Simulation summary

| formula | symmetry | system | method | lowest optical phonon frequency at Γ (imaginary shown as negative) [cm⁻¹] |
|---|---|---|---|---|
| Sr2AgAuCu2Si4 | C222 | - | DFT (r2SCAN) | 57.87 |
| V3Ni2 | I4/mmm | +2% uniaxial strain along [001] | DFT (r2SCAN) | 113.7 |